Crystal, Space group, Theory, Result
BaPt3P, P4mm, LDA, conventional cell volume 92.68 Å³; number of atoms in the cell 5
BaPdPO₆, #149, BLYP, conventional cell volume (9 atoms) 129.1 Å³; volume per atom 14.35 Å³
Co₈Cu, #139, r2SCAN, unit cell volume (18 atoms) 196.2 Å³; volume per atom 10.90 Å³
C15 ZrZn2, Fd-3m, PBEsol, unit cell volume (24 atoms) 386.8 Å³; volume per atom 16.12 Å³
Cd₂Zn₃S₃Se₂, #160, PET-OMat-S+D3(BJ) (machine-learned potential), unit-cell volume (hexagonal axes) 688.3 Å³; number of formula units Z 3
Na₂GeO₂, #19, SevenNet-l3i5+D3(BJ) (machine-learned potential), cell volume (Z = 4) 291.7 Å³
AlTaCl₈, #3, PBE+D3(BJ), unit cell volume 276.3 Å³; number of atoms in the cell 10
Ba₂Ge₂Te, #122, r2SCAN+rVV10, unit cell volume 1591 Å³; number of formula units Z 8; volume per atom 39.77 Å³